Calculated properties

MnCrRh2O6 (P1) (start: r²SCAN) was studied in spin-polarised G0W0@r²SCAN (with PBEsol+U's spin-orbit coupling added), where its exchange splitting of the conduction band edge from G0W0 on top of r2SCAN including spin-orbit coupling equals 0.00 eV and its position of the lowest empty d state relative to the CBM from r²SCAN-based G₀W₀ with spin-orbit coupling equals 0.00 eV.

Within spin-polarised G0W0@r²SCAN (with PBEsol+U's spin-orbit coupling added), Cu₂LaO₄ (C2/c, #15) (start: r²SCAN) is found to have an exchange splitting of the conduction band edge from G0W0 on top of r2SCAN including spin-orbit coupling of 0.00 eV and a position of the lowest empty d state relative to the CBM from r²SCAN-based G₀W₀ with spin-orbit coupling of 0.00 eV.

LiMn2O4 (Imma) (start: r²SCAN) was studied in spin-polarised G0W0@r²SCAN (with PBEsol+U's spin-orbit coupling added), where its exchange splitting of the conduction band edge from G0W0 on top of r2SCAN including spin-orbit coupling equals 0.26 eV and its position of the lowest empty d state relative to the CBM from r²SCAN-based G₀W₀ with spin-orbit coupling equals 0.00 eV.